interface between crystalline Mo$_3$ZrC$_4$ and amorphous Al$_2$O$_3$, with 2 O/nm² at the interface / r2SCAN meta-GGA (remark: a learned potential made the glass) / vacuum work function of the separated metal slab 4.805 eV / unrelaxed work of separation 2.531 J/m²
Cu1 La3 Zn2 (space group Cmmm) / r2SCAN meta-GGA / bare Drude plasma energy 3.83 eV / lowest unscreened intraband plasma energy over electric-field directions 3.74 eV / lowest-energy plasmon 11.69 eV / plasmonic FOM (−Re ε/Im ε) at 633 nm 0.16 / percentage of solar radiation absorbed by an opaque slab 38 % / light transmittance τ$_v$ of a 10 nm layer 23 %
chalcopyrite CdGeP$_2$ / DFT (PBEsol) / calculated E$_g$ 0.8 eV [experiment: band gap = 1.72 eV (chalcopyrite, 300 K, direct, undoped)]
ordered ScP$_{0.5}$Sb$_{0.5}$ (space group P4/mmm) / DFT (PBEsol) / electronic density of states near the Fermi level (within about 0.2 eV) 0.139 states/eV per atom